DFT results

rhombohedral ordered SnS0.4Se0.4Te0.2 (space group R3m), +1.2% biaxial strain parallel to (10-10)
functional: PBEsol
remark: without LO-TO splitting
highest-frequency Γ mode without LO–TO splitting: 209 cm^-1

orthorhombic BaPtCuGa5 (space group Imm2)
functional: r2SCAN
volume-normalised absorption cross-section of a small spherical particle in water over 400–700 nm: 15 μm²/μm³
volume-normalised absorption cross-section of a small spherical particle in water over 700–1350 nm: 4.1 μm²/μm³

orthorhombic YPtAl2 (space group Cmcm)
functional: r2SCAN
bulk elastic modulus: 104 GPa

WO2 (100) covered by Ni (111)
functional: r²SCAN+rVV10
remark: this method failed its lab check
interfacial cleavage energy: 2.07 J/m2
work of adhesion (limited to the metal's work of cohesion): 2.07 J/m2
Young contact angle θ_Y: 99 deg

tetragonal PdCuAg2 (space group P4/mmm)
functional: r2SCAN
imaginary part of the dielectric constant due to interband transitions at 0.5 eV: 5.3
imaginary part of the dielectric constant due to interband transitions at 0.75 eV: 2.8
imaginary part of the dielectric constant due to interband transitions at 1 eV: 9.1
imaginary part of the dielectric constant due to interband transitions at 1.25 eV: 17
imaginary part of the dielectric constant due to interband transitions at 1.5 eV: 18
imaginary part of the dielectric constant due to interband transitions at 2 eV: 12

orthorhombic ordered Mg0.5Zn0.5O (space group Cmmm), +1% (001) biaxial strain, out-of-plane dimension fixed
functional: rMGGAC
calculated band gap: 2.64 eV
experimental value: Mg0.5Zn0.5O (alloy): band gap = 4.5 eV (film)

monoclinic SnCl4·8H2O (space group C2/c)
functional: r²SCAN+rVV10
n(Sn 5s) per atom summed over filled states: 0.9
Sn 5s-band center vs. VBM (occupied states): -7.61 eV
n(Sn 5p) per atom summed over filled states: 1.1
Sn 5p-band center vs. VBM (occupied states): -3.27 eV
n(O 2p) per atom summed over filled states: 5.0
O 2p-band center vs. VBM (occupied states): -3.48 eV

NASICON-type NaSn2(PO4)3 (space group R-3c), tin self-interstitial (Sn_i)
functional: r²SCAN with HSE06 band edges
remark: further charges may be stable
(+4/+2) charge transition level above the VBM: 0.66 eV
(+4/+2) charge transition level below the CBM: 4.70 eV
(0/-2) charge transition level above the VBM: 4.47 eV
(0/-2) charge transition level below the CBM: 0.89 eV